Simulation summary

r2SCAN meta-GGA run on Rb2MoAs2O9 (space group P-1, no. 2) finished: hole Frohlich coupling = 12.7, mean longitudinal polar phonon = 44 meV
r2SCAN meta-GGA run on ThV2O7·2H2O (space group P-1, no. 2) finished: hole Frohlich coupling = 5.52, mean longitudinal polar phonon = 60 meV
r2SCAN meta-GGA run on fergusonite TbNbO4 finished: hole Frohlich coupling = 3.79, hole polaron binding = 266 meV, hole polaron mass = 6.6 m_e, mean longitudinal polar phonon = 66 meV
r2SCAN+rVV10 and r2SCAN run on ScInTe3 (space group Cmc21, no. 36) finished: hole Frohlich coupling = 0.601, hole polaron binding = 15 meV, hole polaron mass = 0.50 m_e
r2SCAN+rVV10 and r2SCAN run on Cu2CdSiTe2Se2 (space group Fmm2) finished: hole Frohlich coupling = 0.369, hole polaron binding = 8.0 meV, mean longitudinal polar phonon = 22 meV
r2SCAN+rVV10 and r2SCAN run on HfZrSeS5 (space group Pm, no. 6) finished: hole Frohlich coupling = 0.676, hole polaron binding = 23 meV, hole polaron mass = 0.83 m_e, mean longitudinal polar phonon = 34 meV
r2SCAN meta-GGA run on CaSc2HfS6 (space group R3, no. 146) finished: hole Frohlich coupling = 1.39, hole polaron binding = 62 meV, mean longitudinal polar phonon = 44 meV
r2SCAN meta-GGA run on SrTiN2 (space group P4/nmm, no. 129) finished: hole Frohlich coupling = 1.26, hole polaron binding = 82 meV, hole polaron mass = 0.79 m_e, mean longitudinal polar phonon = 65 meV